PET-OMat-S (machine-learned potential) run on tetragonal VTaNbC3 (P4mm) finished: conventional cell volume (12 atoms) = 128.2 Å³, volume per atom = 10.69 Å³